Computed values

| formula | space group | system | method | acoustic phonon contribution to electron resistivity (to the nearest 5%) [%] | conduction-band density-of-states mass from the HSE06 band structure [m0] |
|---|---|---|---|---|---|
| SiBCP | P3m1 | carriers: electrons | PBEsol, with HSE06's band energies | 35 | 0.58 |